Calculations on calcium cyanamide (CaCN2) in R3̄m with PET-OMAD-S (machine-learned potential) yield a minimum optical phonon frequency ω_min at the Γ point (imaginary modes negative) of 245.0 cm⁻¹, an average linear thermal expansion coefficient at 300 K of 8.443 ppm/°C, a basal-plane linear expansion coefficient α⊥ at 300 K of 9.238 ppm/°C, a linear thermal expansion coefficient parallel to the c axis at 300 K of 6.854 ppm/°C, a Grüneisen coefficient at a temperature of 300 K of 0.836 and a Cp at 300 K of 69.36 J/(mol K). Experiment gives CaCN2 (R-3m) a heat capacity of 83.24 J/(mol K) (298.15 K).